Calculated properties

Compound, Space group, System, Theory, Remark, Result
HfRh2Ti, P4/mmm, -, r²SCAN, -, interband imaginary permittivity ε″ at 3 eV 16; interband imaginary permittivity ε″ at 5 eV 14
scheelite-type lutetium orthovanadate, I41/a, pressurized to 20 GPa, HSE06+BSE, doubtful, binding energy of the first direct exciton 0.646 eV; index of refraction at 589 nm (excitons included) 2.394
Ag2AsCs4P, Amm2, -, r²SCAN+rVV10, -, n-type DOS effective mass 0.69 m_0; conduction-band effective DOS at room temperature 1.5e+19 per cm³; energy difference between the first and second conduction bands 0.48 eV; hole effective mass mh* 1.6 m_0; hole density-of-states effective mass 1.5 m_0; effective valence band density of states (300 K) 4.7e+19 per cm³
MnFe3O5, Cmcm, -, r²SCAN+U, -, bulk modulus B 183 GPa
Na3Np2PaS6, C2/m, -, r²SCAN, -, absolute value of the spin moment μS at the Pa site (SOC included) 1.04 Bohr magnetons; absolute value of the spin moment μS at the Np site (SOC included) 3.58 Bohr magnetons; total spin mag. moment incl. SO coupling 9.68 μB per formula unit
Al3SiCN3, Pm, (010) surface, r²SCAN, may be polar, surface energy 2.85 J/m2
silver zinc tin sulfide, I-42m, "Cr dopant on an Ag site (Cr_Ag), 25% Cr doping", PBEsol+DMFT, -, largest paramagnetic-state d-shell local moment at long times 4.688 Bohr magnetons; largest instantaneous d-electron local moment 4.722 Bohr magnetons
Cs2Se8Sn3Zn, P212121, -, GGA-PBEsol, -, enthalpy of formation -0.65 eV per atom
C6TaZr5, C2/m, -, r²SCAN, -, avg. Im ε_inter for λ from 800 to 2500 nm 9.0
Ca2IrMg3, P63/mmc, -, r²SCAN, -, average Bader volume of Ca 16.2 Å³; average Bader volume of Mg 15.5 Å³; average Bader volume of Ir 55.9 Å³
calcium indate, Cmcm, n-type conduction, HSE06 + spin-orbit coupling, -, maximum S²σ/τ at room temperature 2.1 ×10¹⁰ W/(m K² s); maximum S²σ/τ at 600 K 5.9 ×10¹⁰ W/(m K² s); maximum S²σ/τ at 900 K 11 ×10¹⁰ W/(m K² s)
Cl8FeK6, Immm, -, HSE, -, magnitude of the largest Fe magnetic moment within atomic spheres 3.66 Bohr magnetons
As4Cd2SiSn, I-4, "C dopant on an As site (C_As), in the growth limit that most favours this defect", r²SCAN+rVV10 with HSE06 band edges, -, ΔHf (EF = E_VBM + Eg/2) 2.76 eV
CdCl4Li2, Imma, (101)-oriented surface, r²SCAN, -, surface energy 0.22 J/m2
Ag2GeHgS4, Pc, "Fe dopant on a Ge site (Fe_Ge), in the growth limit that most favours this defect", r²SCAN with HSE06 band edges, further charges may be stable, ΔHf (EF = E_VBM + Eg/2) 0.76 eV
FeLi4O4, P-1, -, r²SCAN+U, -, EFG tensor eigenvalue Vzz for Fe 4.26 ×10²¹ V/m²; EFG asymmetry parameter η at the Fe site 0.67